Calculated properties

[r2SCAN+U] LaCrTeO₆ (0001) [P3̄1c], a half-occupied layer of La termination above 3 O, from the bulk band edges: surface electron affinity = 0.63 eV
[DFT-r2SCAN] γ-orthorhombic B, absolute temperature 300 K: cubic anharmonicity of the forces at classical thermal amplitudes as a percentage of the harmonic term = 13, percent of heat-carrying phonon scattering due to four-phonon processes = 11, Wigner coherence term as a percentage of total κ_L = 1
[BEEF-vdW, with its ensemble's spread] B1 ZrC: formation energy per atom = -0.85 eV/atom; vs experiment: formation enthalpy -181.7 kJ/mol, or -0.9416 eV/atom (B1, 298 K)
[DFT (LDA)] BaPd₂As₂ [P4/mmm], at 3 GPa (remark: doubtful: it includes the strain energy of another functional's geometry): relative enthalpy ΔH vs. the I4/mmm polymorph = 24.69 meV atom⁻¹